monoclinic NbTaSe₃ [No. 11]
functional: r2SCAN meta-GGA
Drude plasma energy ħΩ_p: 1.89 eV
root-mean-square Fermi velocity: 3.02 ×10⁵ m/s
resistivity–mean free path product (ρλ): 45.1 ×10⁻¹⁶ Ω m²
ωp,min: 1.39 eV
maximum plasma frequency: 2.40 eV
resistivity–mean free path product along the best axis: 31.3 ×10⁻¹⁶ Ω m²